orthorhombic Fe3CoNi2 in Cmmm, #65 by DFT-r2SCAN => convex hull distance ΔE_hull 78 meV/atom, cohesive energy per atom 4.74 eV/atom, N(EF) 0.70 per eV per atom, band-structure Sommerfeld coefficient γ_band 9.90 mJ/(mol K²), crystallographic density Dx 8.37 g/cm3
ZrNbMn2 in P4/mmm by DFT-r2SCAN => convex hull distance ΔE_hull 131 meV/atom, cohesive energy per atom 4.64 eV/atom, N(EF) 0.49 per eV per atom, band-structure Sommerfeld coefficient γ_band 4.64 mJ/(mol K²), crystallographic density Dx 7.03 g/cm3
monoclinic La2BC in C2/m, #12 by r²SCAN+rVV10 => convex hull distance ΔE_hull 0.0 meV/atom, cohesive energy per atom 6.02 eV/atom, N(EF) 0.70 per eV per atom, band-structure Sommerfeld coefficient γ_band 6.56 mJ/(mol K²), crystallographic density Dx 5.26 g/cm3
TbCo2Si2 in I4/mmm by DFT-r2SCAN => convex hull distance ΔE_hull 0.0 meV/atom, N(EF) 0.44 per eV per atom, band-structure Sommerfeld coefficient γ_band 5.15 mJ/(mol K²), crystallographic density Dx 7.64 g/cm3
orthorhombic RuIr3Ga4 in Pmmm, #47 by DFT-r2SCAN => convex hull distance ΔE_hull 6 meV/atom, cohesive energy per atom 5.34 eV/atom, N(EF) 0.18 per eV per atom, band-structure Sommerfeld coefficient γ_band 3.28 mJ/(mol K²), crystallographic density Dx 14.49 g/cm3, formation energy with SOC -0.445 eV/atom
orthorhombic Y4Sb3S in Cmmm, #65 by r²SCAN+rVV10 => convex hull distance ΔE_hull 38 meV/atom, cohesive energy per atom 5.20 eV/atom, N(EF) 0.24 per eV per atom, band-structure Sommerfeld coefficient γ_band 4.48 mJ/(mol K²), crystallographic density Dx 5.70 g/cm3, formation energy with SOC -1.593 eV/atom
tetragonal AgGaAl2 in P4/mmm, #123 by DFT-r2SCAN => convex hull distance ΔE_hull 77 meV/atom, cohesive energy per atom 3.17 eV/atom, N(EF) 0.30 per eV per atom, band-structure Sommerfeld coefficient γ_band 2.84 mJ/(mol K²), crystallographic density Dx 5.79 g/cm3
tetragonal CuMgZn2Se4 in I-42m, #121 by DFT-r2SCAN => convex hull distance ΔE_hull 76 meV/atom, cohesive energy per atom 3.10 eV/atom, N(EF) 0.65 per eV per atom, band-structure Sommerfeld coefficient γ_band 12.24 mJ/(mol K²), crystallographic density Dx 4.82 g/cm3